DFT results

- Ir5Ni2 [I4/mmm], at 2 GPa: PBEsol+DMFT electronic heat capacity coefficient γ 22.036 mJ/(mol K²)
- Ga2In3Sr3 [Cmcm]: r²SCAN energy above hull 28 meV/atom, cohesive energy 2.85 eV/atom, states at Fermi level 0.25 per eV per atom, unenhanced Sommerfeld coefficient 4.80 mJ/(mol K²), density 5.38 g/cm³
- YWN3 [Pm]: r²SCAN vibrational entropy (50 K) 6.5 J/(mol K), vibrational entropy (100 K) 24.5 J/(mol K), vibrational entropy (200 K) 62.0 J/(mol K), vibrational entropy (298 K) 95.0 J/(mol K), vibrational entropy (600 K) 167.0 J/(mol K), vibrational entropy (1000 K) 227.0 J/(mol K)
- Pd2Pt4In2B [I4/mmm]: r²SCAN energy above hull 0.0 meV/atom, cohesive energy 5.18 eV/atom, states at Fermi level 0.28 per eV per atom, unenhanced Sommerfeld coefficient 5.94 mJ/(mol K²), density 14.83 g/cm³, formation energy with spin-orbit coupling -0.493 eV/atom
- LiO2Pr [P2_1/c]: r²SCAN isochoric heat capacity (50 K) 10.8 J/(mol K), isochoric heat capacity (100 K) 32.0 J/(mol K), isochoric heat capacity (200 K) 64.8 J/(mol K), isochoric heat capacity (298 K) 80.4 J/(mol K), isochoric heat capacity (600 K) 94.0 J/(mol K), isochoric heat capacity (1000 K) 97.6 J/(mol K)
- Sc4BiP2 [Cmcm]: r²SCAN energy above hull 9 meV/atom, cohesive energy 4.86 eV/atom, states at Fermi level 0.60 per eV per atom, unenhanced Sommerfeld coefficient 9.80 mJ/(mol K²), density 4.90 g/cm³, formation energy with spin-orbit coupling -1.255 eV/atom
- CoGaMn2N [C2/m]: r²SCAN energy above hull 131 meV/atom, cohesive energy 4.05 eV/atom, states at Fermi level 0.32 per eV per atom, unenhanced Sommerfeld coefficient 3.70 mJ/(mol K²), density 7.12 g/cm³
- Si2Te2Ti5 [Cmce]: r²SCAN energy above hull 37 meV/atom, cohesive energy 4.93 eV/atom, states at Fermi level 0.45 per eV per atom, unenhanced Sommerfeld coefficient 9.45 mJ/(mol K²), density 5.76 g/cm³, formation energy with spin-orbit coupling -0.780 eV/atom
- Sc2Sn3 [Fdd2]: r²SCAN energy above hull 84 meV/atom, cohesive energy 4.05 eV/atom, states at Fermi level 0.51 per eV per atom, unenhanced Sommerfeld coefficient 6.00 mJ/(mol K²), density 6.37 g/cm³, formation energy with spin-orbit coupling -0.477 eV/atom
- Ga2NbPt8 [C2/m]: r²SCAN energy above hull 69 meV/atom, cohesive energy 5.76 eV/atom, states at Fermi level 0.71 per eV per atom, unenhanced Sommerfeld coefficient 18.4 mJ/(mol K²), density 17.66 g/cm³, formation energy with spin-orbit coupling -0.503 eV/atom
- CuLaPt4 [P-6m2]: r²SCAN energy above hull 14 meV/atom, cohesive energy 5.87 eV/atom, states at Fermi level 0.83 per eV per atom, unenhanced Sommerfeld coefficient 11.70 mJ/(mol K²), density 15.02 g/cm³, formation energy with spin-orbit coupling -0.755 eV/atom
- FeHoO3 perovskite: r²SCAN+U isochoric heat capacity (50 K) 15.0 J/(mol K), isochoric heat capacity (100 K) 40.0 J/(mol K), isochoric heat capacity (200 K) 79.0 J/(mol K), isochoric heat capacity (298 K) 98.5 J/(mol K), isochoric heat capacity (600 K) 117.0 J/(mol K), isochoric heat capacity (1000 K) 122.0 J/(mol K)
- GaO4Ta [Cmmm]: r²SCAN vibrational entropy (50 K) 7.2 J/(mol K), vibrational entropy (100 K) 25.8 J/(mol K), vibrational entropy (200 K) 70.2 J/(mol K), vibrational entropy (298 K) 109.8 J/(mol K), vibrational entropy (600 K) 198.0 J/(mol K), vibrational entropy (1000 K) 270.6 J/(mol K)
- GeNbW [P4/nmm]: PBEsol+DMFT electronic heat capacity coefficient γ 5.112 mJ/(mol K²)
- Ca2N2Sn3Sr5 [Cmmm]: r²SCAN energy above hull 27 meV/atom, cohesive energy 3.53 eV/atom, states at Fermi level 0.15 per eV per atom, unenhanced Sommerfeld coefficient 4.1 mJ/(mol K²), density 4.49 g/cm³, formation energy with spin-orbit coupling -0.826 eV/atom
- perovskite CuF3Rb [I4/mcm]: r²SCAN vibrational entropy (50 K) 14.0 J/(mol K), vibrational entropy (100 K) 47.5 J/(mol K), vibrational entropy (200 K) 106.0 J/(mol K), vibrational entropy (298 K) 148.5 J/(mol K), vibrational entropy (600 K) 230.0 J/(mol K), vibrational entropy (1000 K) 292.5 J/(mol K)
- Ca5O6Yb [C2/m]: r²SCAN energy above hull 6 meV/atom, cohesive energy 5.66 eV/atom, states at Fermi level 0.23 per eV per atom, unenhanced Sommerfeld coefficient 6.5 mJ/(mol K²), density 4.72 g/cm³, formation energy with spin-orbit coupling -3.204 eV/atom
- Au3Ru [Pm-3m]: PBEsol+DMFT electronic heat capacity coefficient γ 18.824 mJ/(mol K²)
- C15b Cu5Zr: r²SCAN energy above hull 1 meV/atom, cohesive energy 4.33 eV/atom, states at Fermi level 0.63 per eV per atom, unenhanced Sommerfeld coefficient 8.94 mJ/(mol K²), density 8.55 g/cm³
- RhSe4V2 [C2/m]: r²SCAN energy above hull 42 meV/atom, cohesive energy 4.38 eV/atom, states at Fermi level 0.44 per eV per atom, unenhanced Sommerfeld coefficient 7.28 mJ/(mol K²), density 6.60 g/cm³
- Fe2SnGe [P3m1]: PET-OMat, harmonic, at constant volume, on a structure that the potential relaxed and DFT didn't harmonic heat capacity at 298 K by a learned potential 93.6 J/(mol K)
- V6ZnSb [Pm-3]: PBEsol+DMFT electronic heat capacity coefficient γ 59.128 mJ/(mol K²)
- MnAl2SeS3 [P1]: r²SCAN vibrational entropy (50 K) 18.9 J/(mol K), vibrational entropy (100 K) 58.8 J/(mol K), vibrational entropy (200 K) 133.0 J/(mol K), vibrational entropy (298 K) 189.7 J/(mol K), vibrational entropy (600 K) 302.4 J/(mol K), vibrational entropy (1000 K) 389.9 J/(mol K)
- Ni3Sc4Zn [P4/mmm]: r²SCAN energy above hull 19 meV/atom, cohesive energy 4.38 eV/atom, states at Fermi level 0.69 per eV per atom, unenhanced Sommerfeld coefficient 13.04 mJ/(mol K²), density 5.38 g/cm³
- Cd3Sn3Th2 [Pmmm]: r²SCAN energy above hull 29 meV/atom, cohesive energy 3.48 eV/atom, states at Fermi level 0.56 per eV per atom, unenhanced Sommerfeld coefficient 10.48 mJ/(mol K²), density 9.23 g/cm³, formation energy with spin-orbit coupling -0.372 eV/atom
- AgAuZn2 [Fm-3m]: r²SCAN energy above hull 0.0 meV/atom, cohesive energy 2.47 eV/atom, states at Fermi level 0.23 per eV per atom, unenhanced Sommerfeld coefficient 2.16 mJ/(mol K²), density 11.66 g/cm³, formation energy with spin-orbit coupling -0.167 eV/atom
- Ni3V [P6_3/mmc], on the lattice of VCu3: PBEsol+DMFT electronic heat capacity coefficient γ 20.168 mJ/(mol K²)
- AlCa2O6W [P2_1/c]: r²SCAN+U vibrational entropy (50 K) 7 J/(mol K), vibrational entropy (100 K) 36 J/(mol K), vibrational entropy (200 K) 112 J/(mol K), vibrational entropy (298 K) 179 J/(mol K), vibrational entropy (600 K) 328 J/(mol K), vibrational entropy (1000 K) 449 J/(mol K)
- CoTi2V [P4/mmm]: r²SCAN energy above hull 6 meV/atom, cohesive energy 4.90 eV/atom, states at Fermi level 0.85 per eV per atom, unenhanced Sommerfeld coefficient 8.04 mJ/(mol K²), density 5.88 g/cm³
- Pt5Sc6Sn [P2/m]: r²SCAN energy above hull 57 meV/atom, cohesive energy 5.82 eV/atom, states at Fermi level 0.51 per eV per atom, unenhanced Sommerfeld coefficient 14.4 mJ/(mol K²), density 10.22 g/cm³, formation energy with spin-orbit coupling -1.149 eV/atom
- In2MnZr6 [P-62m]: r²SCAN energy above hull 60 meV/atom, cohesive energy 4.91 eV/atom, states at Fermi level 0.78 per eV per atom, unenhanced Sommerfeld coefficient 16.56 mJ/(mol K²), density 6.93 g/cm³
- Ba2Ga7Mg [P-4m2]: r²SCAN energy above hull 0.0 meV/atom, cohesive energy 3.05 eV/atom, states at Fermi level 0.27 per eV per atom, unenhanced Sommerfeld coefficient 6.3 mJ/(mol K²), density 5.69 g/cm³